{"formula": "CaLa2InN", "sg": "P4/mmm, tetragonal", "xc": "DFT-PBEsol", "volume of the conventional unit cell [Å³]": 125.8, "number of atoms in the cell": 5, "volume per atom [Å³]": 25.15}
{"formula": "NbV7Te8", "sg": "C2/m", "xc": "r2SCAN+rVV10", "volume of the conventional unit cell [Å³]": 727.7, "number of atoms in the cell": 32, "volume per atom [Å³]": 22.74}